PBEsol, harmonic gives ZnBrCl [Pna2_1, #33] a lowest optical phonon at Γ (negative if imaginary) by PBEsol of 34 cm⁻¹, a highest phonon at Γ without the LO shift by PBEsol of 306 cm⁻¹, a lowest phonon among the waves that double the cell (negative if imaginary) by PBEsol of 21 cm⁻¹, a most imaginary phonon (negative, or 0 if there is none) by PBEsol of 0 cm⁻¹, a top of the phonon spectrum by PBEsol of 308 cm⁻¹ and a mean phonon frequency by PBEsol of 141 cm⁻¹.

PBEsol, harmonic gives Tl2Cu2HfTe4 [P42/mcm] (element: Tl) a lowest optical phonon at Γ (negative if imaginary) by PBEsol of 19 cm⁻¹, a highest phonon at Γ without the LO shift by PBEsol of 205 cm⁻¹, a lowest phonon among the waves that double the cell (negative if imaginary) by PBEsol of 11 cm⁻¹, a most imaginary phonon (negative, or 0 if there is none) by PBEsol of 0 cm⁻¹, a top of the phonon spectrum by PBEsol of 205 cm⁻¹ and a mean phonon frequency by PBEsol of 94 cm⁻¹.

PBEsol, harmonic predicts that Ho3MgC [Pm-3m, #221] (at: R) has a lowest optical phonon at Γ (negative if imaginary) by PBEsol of 75 cm⁻¹, a highest phonon at Γ without the LO shift by PBEsol of 234 cm⁻¹, a lowest phonon among the waves that double the cell (negative if imaginary) by PBEsol of 25 cm⁻¹, a most imaginary phonon (negative, or 0 if there is none) by PBEsol of 0 cm⁻¹, a top of the phonon spectrum by PBEsol of 432 cm⁻¹ and a mean phonon frequency by PBEsol of 161 cm⁻¹.

PBEsol, harmonic predicts that Cs2ZnO2 [Ibam] has a lowest optical phonon at Γ (negative if imaginary) by PBEsol of 32 cm⁻¹, a highest phonon at Γ without the LO shift by PBEsol of 458 cm⁻¹, a lowest phonon among the waves that double the cell (negative if imaginary) by PBEsol of 12 cm⁻¹, a most imaginary phonon (negative, or 0 if there is none) by PBEsol of 0 cm⁻¹, a top of the phonon spectrum by PBEsol of 462 cm⁻¹ and a mean phonon frequency by PBEsol of 179 cm⁻¹.

PBEsol, harmonic predicts that BaAg2GeS4 [I-42m] (element: Ag) has a lowest optical phonon at Γ (negative if imaginary) by PBEsol of -14 cm⁻¹, a highest phonon at Γ without the LO shift by PBEsol of 386 cm⁻¹, a lowest phonon among the waves that double the cell (negative if imaginary) by PBEsol of 21 cm⁻¹, a most imaginary phonon (negative, or 0 if there is none) by PBEsol of -14 cm⁻¹ and a top of the phonon spectrum by PBEsol of 402 cm⁻¹.

PBEsol, harmonic gives CoP2 [Pnnm] a lowest optical phonon at Γ (negative if imaginary) by PBEsol of 220 cm⁻¹, a highest phonon at Γ without the LO shift by PBEsol of 470 cm⁻¹, a lowest phonon among the waves that double the cell (negative if imaginary) by PBEsol of -224 cm⁻¹, a most imaginary phonon (negative, or 0 if there is none) by PBEsol of -224 cm⁻¹ and a top of the phonon spectrum by PBEsol of 478 cm⁻¹.

PBEsol, harmonic predicts that BaAuSnBi [Cmcm, #63] has a lowest optical phonon at Γ (negative if imaginary) by PBEsol of -22 cm⁻¹, a highest phonon at Γ without the LO shift by PBEsol of 159 cm⁻¹, a lowest phonon among the waves that double the cell (negative if imaginary) by PBEsol of -12 cm⁻¹, a most imaginary phonon (negative, or 0 if there is none) by PBEsol of -22 cm⁻¹ and a top of the phonon spectrum by PBEsol of 159 cm⁻¹.

PBEsol, harmonic gives Cs3Hg4F12 [P4/mmm, #123] a lowest optical phonon at Γ (negative if imaginary) by PBEsol of 19 cm⁻¹, a highest phonon at Γ without the LO shift by PBEsol of 426 cm⁻¹, a lowest phonon among the waves that double the cell (negative if imaginary) by PBEsol of -101 cm⁻¹, a most imaginary phonon (negative, or 0 if there is none) by PBEsol of -101 cm⁻¹ and a top of the phonon spectrum by PBEsol of 439 cm⁻¹.